Computed values

Compound & Space group & Case & Functional & Remark & Surface IP [eV] \\
\hline
Li$_3$RhH$_6$ (1 0 1) surface & Pnma & H (out of LiH) termination above Li, Li (out of LiH) and 2 H, from the bulk band edges & HSE06 & - & 5.92 \\
CuAlSnS$_4$ (1 1 0) surface & P4$_1$22 & - & r2SCAN+rVV10 & - & 5.55 \\
gamma-manganese dioxide (0 0 1) surface & C2/m & thickness t = 6.0 Å & HISS & not the ground state & 9.15 \\
SrRuTaO$_6$ (11-22) surface & P312 & O termination above SrRuTaO$_4$, from the bulk band edges & r²SCAN & - & 6.41 \\